Computed values

According to r²SCAN, tetragonal LaOF (at T = 300 K) has an a-axis lattice thermal conductivity of a single 100 nm grain of 6.2 W m-1 K-1, a phonon thermal conductivity in the b direction inside one 100 nm grain of 6.2 W m-1 K-1 and an intragranular κ<sub>lat</sub> along the c axis (grain size 100 nm) of 3.2 W m-1 K-1.
At the r²SCAN level, CaZrGeO5 in P-1 (at 600 K) shows an a-axis lattice thermal conductivity of a single 100 nm grain of 1.6 W m-1 K-1, a phonon thermal conductivity in the b direction inside one 100 nm grain of 1.8 W m-1 K-1 and an intragranular κ<sub>lat</sub> along the c axis (grain size 100 nm) of 1.8 W m-1 K-1.
According to r²SCAN+rVV10, Hf<sub>2</sub>Se<sub>3</sub>S in P-3m1 (at T = 300 K) has an a-axis lattice thermal conductivity of a single 100 nm grain of 5.4 W m-1 K-1, a phonon thermal conductivity in the b direction inside one 100 nm grain of 5.4 W m-1 K-1 and an intragranular κ<sub>lat</sub> along the c axis (grain size 100 nm) of 0.95 W m-1 K-1.
At the r²SCAN+rVV10 level, GaS in P-6m2 (at 300 K) shows an a-axis lattice thermal conductivity of a single 100 nm grain of 18 W m-1 K-1, a phonon thermal conductivity in the b direction inside one 100 nm grain of 18 W m-1 K-1 and an intragranular κ<sub>lat</sub> along the c axis (grain size 100 nm) of 0.97 W m-1 K-1.
At the r²SCAN level, HoBi<sub>2</sub>O<sub>4</sub>I in P4/mmm (at T = 300 K) shows an a-axis lattice thermal conductivity of a single 100 nm grain of 5.8 W m-1 K-1, a phonon thermal conductivity in the b direction inside one 100 nm grain of 5.8 W m-1 K-1 and an intragranular κ<sub>lat</sub> along the c axis (grain size 100 nm) of 0.81 W m-1 K-1.
At the r²SCAN+rVV10 level, Tl<sub>2</sub>MnHf<sub>2</sub>Se<sub>6</sub> in C2/m (at T = 300 K) shows an a-axis lattice thermal conductivity of a single 100 nm grain of 0.75 W m-1 K-1, a phonon thermal conductivity in the b direction inside one 100 nm grain of 0.62 W m-1 K-1 and an intragranular κ<sub>lat</sub> along the c axis (grain size 100 nm) of 0.51 W m-1 K-1.
At the r²SCAN level, CaScGaS<sub>4</sub> in Imma (at T = 600 K) shows an a-axis lattice thermal conductivity of a single 100 nm grain of 2.5 W m-1 K-1, a phonon thermal conductivity in the b direction inside one 100 nm grain of 2.9 W m-1 K-1 and an intragranular κ<sub>lat</sub> along the c axis (grain size 100 nm) of 2.8 W m-1 K-1.
According to r²SCAN, Mg<sub>2</sub>HgCdS<sub>4</sub> in I-42m (at T = 300 K) has an a-axis lattice thermal conductivity of a single 100 nm grain of 3.3 W m-1 K-1, a phonon thermal conductivity in the b direction inside one 100 nm grain of 3.3 W m-1 K-1 and an intragranular κ<sub>lat</sub> along the c axis (grain size 100 nm) of 1.0 W m-1 K-1.